DFT results

Calculations on tetragonal MoNb2 in I4/mmm, #139 with r2SCAN yield a width of hyperbolic range of 0.00 eV and a mean interband ε2 from 800 to 2500 nm of 36. With r2SCAN, we obtain for Ca2YBiO6 in R-3 an elastic constant (C15) of -5.2 GPa. With r2SCAN+rVV10, we obtain for monoclinic Np2MnTl2S6 in C2/m, #12 a mean electron effective mass of 18.00 electron masses. Calculations on rhombohedral Pt3CuO8 in R-3m, #166 (at 600 K) with r2SCAN+rVV10 yield a median free path (heat carriers) of 46 nm, a median speed (heat carriers) of 3.0 km/s and a median lifetime (heat carriers) of 13 ps.